When a 2D sheet of SnVSe4 (P2/m) (number of layers: 1) is calculated with PBE+D3(BJ), the energy of cleavage is 0.48 J m⁻².
We ran DFT (r2SCAN) on Li5CuSbAs (Pmma) and found that its mass density is 3.57 g cm⁻³, its energy above the lowest-energy combination of other phases is 27 meV per atom, its energy of cohesion is 2.79 eV atom⁻¹ and its D(E_F) is 0.01 per eV per atom.